When hafnium tin carbide MAX phase (space group P63/mmc) is calculated with r²SCAN, the conventional cell volume (8 atoms) is 138.6 Å³ and the volume per atom is 17.32 Å³. When MnPt2Cu6 (space group C2/m) is calculated with r²SCAN (remark: not the ground state), the conventional cell volume (18 atoms) is 228.8 Å³. When Bi2Sb2SeTe5 (space group Pm) is calculated with PBE+D3(BJ), the conventional cell volume is 317.6 Å³ and the number of atoms in the cell is 10. We ran r²SCAN on Zr5Re (space group C2/m) and found that its conventional cell volume is 258.2 Å³ and its number of formula units Z is 2. When BaNiAs (space group P213) is calculated with PBEsol, the conventional cell volume is 269.4 Å³ and the number of atoms in the cell is 12. We ran PET-MAD-S 1.6 (machine-learned potential) on Zr2Se (space group Cmcm) and found that its conventional cell volume (12 atoms) is 265.1 Å³. We ran r²SCAN on PuNi3-type YIr3 and found that its conventional cell volume (hexagonal axes, Z = 9) is 631.4 Å³. We ran r²SCAN on Fe2Cu4SeS3 (space group Cm) and found that its conventional cell volume is 273.1 Å³ and its number of formula units Z is 2. When RbK2InSb2 (space group Ibam) is calculated with r2SCAN+rVV10, the conventional cell volume (24 atoms) is 982.6 Å³ and the volume per atom is 40.94 Å³. When Sn5GeSi4C2 (space group Cm) is calculated with PET-MAD-S 1.6 (machine-learned potential), the conventional cell volume is 524.0 Å³ and the number of formula units Z is 2. When ordered BeTe0.75S0.25 (space group P-43m) is calculated with PBEsol, the conventional cell volume (8 atoms) is 159.5 Å³. We ran MACE-MPA-0 (machine-learned potential) on L10 PdNi (space group P4/mmm) and found that its conventional cell volume (Z = 1) is 26.49 Å³.